First-principles data

vdW-DF-cx gives monoclinic GaSe (gallium selenide) (space group C2/c, No. 15) a unit cell volume of 347.2 Å³ and a number of atoms in the cell of 16. r2SCAN gives hexagonal Hf2S (dihafnium sulfide) (space group P6_3/mmc, No. 194) a cell volume of 116.1 Å³ and a number of atoms in the cell of 6. r2SCAN predicts that Sr3In4Ga2 (space group C2/m) has a cell volume of 517.9 Å³, a number of formula units Z of 2 and a volume per atom of 28.77 Å³. PBEsol gives tetragonal HfRuNiSi2 (space group I-4m2, No. 119) a cell volume V of 141.2 Å³ and a number of atoms in the cell of 10. HSE06+D3 predicts that orthorhombic BaZnTe2O7 (space group Ama2, No. 40) has a unit cell volume (44 atoms) of 606.3 Å³. r2SCAN predicts that rhombohedral MgCdZn3Se5 (space group R3m, No. 160) has a unit cell volume (hexagonal axes) of 738.3 Å³ and a number of atoms in the cell of 30. r2SCAN predicts that orthorhombic Li2MgTiO4 (space group Pmn2_1, No. 31) has a unit cell volume (Z = 2) of 177.0 Å³ and a volume per atom of 11.06 Å³. HSE06 gives monoclinic Mg2AsN3 (space group Cc, No. 9) a conventional cell volume of 283.2 Å³ and a number of atoms in the cell of 24. r²SCAN+D3(BJ) predicts that tetragonal NbOCl3 (niobium oxytrichloride) (space group P-42_1m, No. 113) has a conventional cell volume of 457.8 Å³ and a number of formula units Z of 4. r2SCAN gives orthorhombic Ti5C4N (space group Immm, No. 71) a unit cell volume of 200.6 Å³ and a number of formula units Z of 2. PBEsol gives monoclinic InAl2GaBP5 (space group Cm, No. 8) a unit cell volume of 782.0 Å³ and a number of atoms in the cell of 40. HSE06 predicts that rhombohedral SrSnO3 (strontium stannate) (space group R-3, No. 148) has a cell volume (hexagonal axes) of 441.7 Å³ and a number of atoms in the cell of 30. PET-MAD-S 1.6 (machine-learned potential) gives rhombohedral SrZrBi2 (space group R-3m, No. 166) a unit cell volume (hexagonal axes, Z = 3) of 386.5 Å³. r²SCAN+rVV10 gives monoclinic HfNbS4 (space group C2/m, No. 12) a volume of the unit cell (Z = 2) of 249.4 Å³. r²SCAN+rVV10 gives triclinic CdC2O4·3H2O (space group P-1, No. 2) a cell volume V of 298.9 Å³ and a number of formula units Z of 2. WC predicts that NaKSeS (space group P3m1) has a unit cell volume of 111.6 Å³ and a number of formula units Z of 1. r2SCAN gives Sc2In3Pb3 (space group Pmmm) a unit-cell volume of 200.6 Å³ and a number of atoms in the cell of 8. r2SCAN gives monoclinic Ba5SrPd4Cd4 (space group C2/m, No. 12) a cell volume of 894.6 Å³ and a number of formula units Z of 2. PET-OMAD-S (machine-learned potential) predicts that orthorhombic In2SnSe (space group Pmn2_1, No. 31) has a conventional cell volume (8 atoms) of 258.0 Å³. r2SCAN gives trigonal YScNpO6 (space group P-31c, No. 163) a volume of the unit cell of 247.5 Å³ and a number of formula units Z of 2. r2SCAN predicts that tetragonal Pd5ZnAs (space group P4/mmm, No. 123) has a unit cell volume (7 atoms) of 107.6 Å³. r²SCAN+rVV10 predicts that orthorhombic Pb3O2I2 (space group Pnma, No. 62) has a unit-cell volume (Z = 4) of 796.6 Å³. vdW-DF-C09 predicts that AgZn2AlSe4 (space group Pm) has a volume of the conventional unit cell of 192.5 Å³ and a number of atoms in the cell of 8. r²SCANh gives orthorhombic Ba3Ta2O5N2 (space group Cmc2_1, No. 36) a unit cell volume (48 atoms) of 734.9 Å³. PBEsol predicts that monoclinic Hf4TiVN4 (space group Cm, No. 8) has a unit-cell volume of 251.0 Å³ and a number of formula units Z of 2. BEEF-vdW predicts that rutile VO2 (space group P42/mnm) has a volume of the unit cell (Z = 2) of 60.46 Å³. r2SCAN gives CaMgTi2O6 (space group R3) a unit cell volume (hexagonal axes) of 332.1 Å³, a number of formula units Z of 3 and a volume per atom of 11.07 Å³. r2SCAN predicts that monoclinic SrCaAg (space group P2_1/c, No. 14) has a unit-cell volume (Z = 4) of 424.4 Å³. r²SCAN+rVV10 gives cubic K2LaIO6 (space group Fm-3m, No. 225) a unit cell volume (Z = 4) of 607.2 Å³. B1WC predicts that rhombohedral CsRbK2BeAs2 (space group R3m, No. 160) has a volume of the unit cell (hexagonal axes) of 774.5 Å³ and a number of atoms in the cell of 21. PBEsol predicts that orthorhombic Hf2N2Te (space group Immm, No. 71) has a conventional cell volume (Z = 2) of 189.0 Å³. r²SCAN+rVV10 predicts that monoclinic Hf3Te5 (space group C2/m, No. 12) has a unit-cell volume of 913.9 Å³ and a number of atoms in the cell of 32.